DFT results

tetragonal VTe₄ [No. 124], C interstitial by r2SCAN+rVV10 → interstitial carbon binding energy -2.92 eV, relaxation volume of one C interstitial 0.9 Å^3, net spin moment change of the simulation cell after inserting one carbon atom 1.03 Bohr magnetons